We ran r²SCAN on Hf₂ZrPd (space group P4/mmm, tetragonal) and found that its density of states at the Fermi energy including spin-orbit interaction is 0.82 per eV per atom. When ordered Au₂Sn₀.₅Ge₀.₅ (space group P1̄, triclinic) is calculated with r²SCAN, the density of states at the Fermi energy including spin-orbit interaction is 0.31 per eV per atom. We ran r²SCAN on Ti₅ZnSb₃ (space group P6₃/mcm, hexagonal) and found that its density of states at the Fermi energy including spin-orbit interaction is 0.46 per eV per atom. We ran r²SCAN on NiIr₃Si₂ (space group P4̄m2, tetragonal) and found that its density of states at the Fermi energy including spin-orbit interaction is 0.54 per eV per atom and its E_coh (SOC) is 6.02 eV per atom. When Sr₃Pd₄Sn₄ (space group Immm, orthorhombic) is calculated with r²SCAN, the density of states at the Fermi energy including spin-orbit interaction is 0.46 per eV per atom. When Y₃Ir₄P₄ (space group Immm, orthorhombic) is calculated with r²SCAN, the density of states at the Fermi energy including spin-orbit interaction is 0.26 per eV per atom and the E_coh (SOC) is 5.93 eV per atom. When RhSn₄ (space group I4₁/acd, tetragonal) is calculated with r²SCAN, the density of states at the Fermi energy including spin-orbit interaction is 0.36 per eV per atom. When BaMg2Sn2 (space group P4/nmm) is calculated with r²SCAN, the density of states at the Fermi energy including spin-orbit interaction is 0.21 per eV per atom. We ran r²SCAN on SrMg₂Sn₂ (space group P4/nmm, tetragonal) and found that its density of states at the Fermi energy including spin-orbit interaction is 0.18 per eV per atom. We ran r²SCAN on ZrTaMn₂Ir₂Al₂ (space group P4̄m2, tetragonal) and found that its density of states at the Fermi energy including spin-orbit interaction is 0.57 per eV per atom and its E_coh (SOC) is 5.56 eV per atom. We ran r²SCAN+rVV10 on YMnTe₃ (space group P2₁/m, monoclinic) and found that its density of states at the Fermi energy including spin-orbit interaction is 0.34 per eV per atom. When AgAu (space group Pmma, orthorhombic) is calculated with r²SCAN, the density of states at the Fermi energy including spin-orbit interaction is 0.26 per eV per atom. We ran r²SCAN+rVV10 on GaTh5Se4 (space group I4/m) and found that its density of states at the Fermi energy including spin-orbit interaction is 0.58 per eV per atom. We ran r²SCAN on TiPtSi (space group Pnma) and found that its density of states at the Fermi energy including spin-orbit interaction is 0.15 per eV per atom and its E_coh (SOC) is 5.87 eV per atom. We ran r²SCAN on HfPd₅As (space group P4/mmm, tetragonal) and found that its density of states at the Fermi energy including spin-orbit interaction is 0.39 per eV per atom. When full-Heusler LuPd₂Sn is calculated with r²SCAN, the density of states at the Fermi energy including spin-orbit interaction is 0.40 per eV per atom.